Calculated properties

| compound | space group | system | functional | remark | result |
|---|---|---|---|---|---|
| Sr2Pt4ZnGa3 | P-4m2, No. 115 | - | DFT (r2SCAN) | elastically unstable | D_calc 10.4 g cm⁻³ |
| MgPu2Br6 | C2/m, No. 12 | - | r2SCAN+rVV10 | - | mh* along b 6.2 m_0 |
| ZrSe2 | P6_3mc, No. 186 | calculated at 600 K | r2SCAN+rVV10 | - | phonon thermal conductivity 3.2 W/m-K; isotope-pure lattice thermal conductivity (LTC) 3.2 W/m-K; lattice thermal conductivity including grain-boundary scattering (100 nm grains) 2.4 W/m-K; phonon thermal diffusivity 2.0 mm²/s; volumetric heat capacity at constant volume 1.57 MJ/(m³ K); anharmonic linewidth/frequency (heat-capacity-weighted, %) 5.0 |
| 1L arsenene in contact with NbS2 | - | - | r2SCAN+rVV10 | - | work of separation without relaxation 0.299 J/m^2; interlayer distance 3.22 Å; contact work function 6.27 eV; ΔE_vac on adding the sheet -0.818 eV |
| LaRh2 on AlSb(110) | - | - | DFT (r2SCAN) | - | interfacial energy γ -0.02 J/m^2 |
| CaSb2O4 | C2/m | - | DFT (r2SCAN) | - | high-frequency dielectric constant ε∞ (r2SCAN) 4.36 |
| Ta2SiTe4 | P2_1/c, No. 14 | - | r2SCAN+rVV10 | - | 46 component of the elastic stiffness tensor in Voigt notation 2.4 GPa |
| FrAs4O6Br | P6/mmm, No. 191 | - | r2SCAN+rVV10 | - | E_above_hull 0.0 meV atom⁻¹; D_calc 4.97 g cm⁻³; formation energy with SOC -1.443 eV/atom |
| Mg6PtIn2 | P-62m, No. 189 | - | DFT (r2SCAN) | - | mean atoms-in-molecules (AIM) basin volume for Mg 7.8 Å³; mean atoms-in-molecules (AIM) basin volume for Pt 48.5 Å³; mean atoms-in-molecules (AIM) basin volume for In 47.5 Å³ |
| Li3ScRh2O6 | C2/m, No. 12 | - | DFT (r2SCAN) | - | theoretical band gap 1.87 eV |
| Ca3Si2P4 | P21/c | - | DFT (r2SCAN) | - | vibrational free energy at 50 K 46 meV atom⁻¹; vibrational free energy at 100 K 44 meV atom⁻¹; vibrational free energy at 200 K 32 meV atom⁻¹; vibrational free energy at 298 K 11 meV atom⁻¹; vibrational free energy at 600 K -95 meV atom⁻¹; vibrational free energy at 1000 K -294 meV atom⁻¹ |
| Sc14ZrTi | Amm2, No. 38 | - | DFT (r2SCAN) | - | electronic DOS at the Fermi energy 0.88 per eV per atom |
| CsCa3O | P4/nmm, No. 129 | - | DFT (r2SCAN) | - | average volume per atom 44.5 A^3/atom |
| Y2MgMnC | P4/mmm, No. 123 | - | DFT (r2SCAN) | - | 11 component of the elastic stiffness tensor in Voigt notation 178 GPa; 12 component of the elastic stiffness tensor in Voigt notation 16.8 GPa; 13 component of the elastic stiffness tensor in Voigt notation 33.3 GPa; 33 component of the elastic stiffness tensor in Voigt notation 159 GPa; 44 component of the elastic stiffness tensor in Voigt notation 61.8 GPa; 66 component of the elastic stiffness tensor in Voigt notation 33.6 GPa |
| Sr3ZnAl | Cmcm, No. 63 | - | r2SCAN+rVV10 | - | imaginary part of the dielectric constant due to interband transitions at 0.5 eV 78; imaginary part of the dielectric constant due to interband transitions at 0.75 eV 46; imaginary part of the dielectric constant due to interband transitions at 1 eV 26; imaginary part of the dielectric constant due to interband transitions at 1.25 eV 18; imaginary part of the dielectric constant due to interband transitions at 1.5 eV 16; imaginary part of the dielectric constant due to interband transitions at 2 eV 9.0 |
| MgCd3SeTeS2 | Amm2 | - | DFT-LDA | - | theoretical band gap 0.64 eV |